Q: What does r2SCAN give for V2MnFe (Fm-3m)?
A: The energy above the ground-state hull is 15 meV per atom, the crystal binding energy relative to isolated atoms is 4.46 eV atom⁻¹, the electronic density of states at the Fermi level N(EF) is 0.40 per eV per atom, the band value of the electronic specific heat coefficient is 3.80 mJ/(mol K²) and the density is 6.67 g/cc.

Q: What does r2SCAN give for ZrAu4Ga2 (R-3m)?
A: The energy above the ground-state hull is 81 meV per atom, the crystal binding energy relative to isolated atoms is 3.91 eV atom⁻¹, the electronic density of states at the Fermi level N(EF) is 0.49 per eV per atom, the band value of the electronic specific heat coefficient is 8.12 mJ/(mol K²), the density is 13.09 g/cc and the heat of formation with spin-orbit effects included is -0.347 eV atom⁻¹.

Task: estimate the r2SCAN result for CrMn2B4 (Immm).
Answer: energy above the ground-state hull 2 meV per atom, crystal binding energy relative to isolated atoms 5.38 eV atom⁻¹, electronic density of states at the Fermi level N(EF) 0.37 per eV per atom, band value of the electronic specific heat coefficient 6.16 mJ/(mol K²) and density 6.01 g/cc

Task: estimate the r2SCAN result for LaAu4Ge2 (No. 65).
Answer: energy above the ground-state hull 13 meV per atom, crystal binding energy relative to isolated atoms 4.09 eV atom⁻¹, electronic density of states at the Fermi level N(EF) 0.29 per eV per atom, band value of the electronic specific heat coefficient 4.83 mJ/(mol K²), density 12.67 g/cc and heat of formation with spin-orbit effects included -0.465 eV atom⁻¹

Q: What does r2SCAN give for Sc4PdIn3 (No. 123)?
A: The energy above the ground-state hull is 38 meV per atom, the crystal binding energy relative to isolated atoms is 4.06 eV atom⁻¹, the electronic density of states at the Fermi level N(EF) is 0.62 per eV per atom, the band value of the electronic specific heat coefficient is 11.68 mJ/(mol K²) and the density is 6.15 g/cc.

Q: What does r2SCAN give for Y3Ag2Si4 (No. 12)?
A: The energy above the ground-state hull is 4 meV per atom, the crystal binding energy relative to isolated atoms is 4.74 eV atom⁻¹, the electronic density of states at the Fermi level N(EF) is 0.34 per eV per atom, the band value of the electronic specific heat coefficient is 7.29 mJ/(mol K²) and the density is 5.44 g/cc.

Q: What does r2SCAN give for MgZrPdCu (No. 216)?
A: The energy above the ground-state hull is 23 meV per atom, the crystal binding energy relative to isolated atoms is 4.27 eV atom⁻¹, the electronic density of states at the Fermi level N(EF) is 0.73 per eV per atom, the band value of the electronic specific heat coefficient is 6.84 mJ/(mol K²) and the density is 7.07 g/cc.

Task: estimate the r2SCAN result for Rh2PtZn3 (No. 123).
Answer: energy above the ground-state hull 19 meV per atom, crystal binding energy relative to isolated atoms 4.01 eV atom⁻¹, electronic density of states at the Fermi level N(EF) 0.33 per eV per atom, band value of the electronic specific heat coefficient 4.74 mJ/(mol K²), density 12.22 g/cc and heat of formation with spin-orbit effects included -0.504 eV atom⁻¹

Task: estimate the r2SCAN+U result for Ac2AgNiO6 (P21/c).
Answer: energy above the ground-state hull 76 meV per atom, electronic density of states at the Fermi level N(EF) 0.15 per eV per atom, band value of the electronic specific heat coefficient 3.5 mJ/(mol K²), density 9.12 g/cc and heat of formation with spin-orbit effects included -2.199 eV atom⁻¹

Task: estimate the r2SCAN result for BaAg3 (No. 62).
Answer: energy above the ground-state hull 27 meV per atom, crystal binding energy relative to isolated atoms 2.86 eV atom⁻¹, electronic density of states at the Fermi level N(EF) 0.34 per eV per atom, band value of the electronic specific heat coefficient 3.20 mJ/(mol K²) and density 7.52 g/cc

Q: What does r2SCAN give for La6SbO12 (No. 148)?
A: The energy above the ground-state hull is 49 meV per atom, the crystal binding energy relative to isolated atoms is 6.41 eV atom⁻¹, the electronic density of states at the Fermi level N(EF) is 0.58 per eV per atom, the band value of the electronic specific heat coefficient is 25.8 mJ/(mol K²), the density is 6.20 g/cc and the heat of formation with spin-orbit effects included is -3.244 eV atom⁻¹.

Task: estimate the r2SCAN result for ScCrRh6 (No. 123).
Answer: energy above the ground-state hull 17 meV per atom, crystal binding energy relative to isolated atoms 5.40 eV atom⁻¹, electronic density of states at the Fermi level N(EF) 0.91 per eV per atom, band value of the electronic specific heat coefficient 17.20 mJ/(mol K²) and density 10.46 g/cc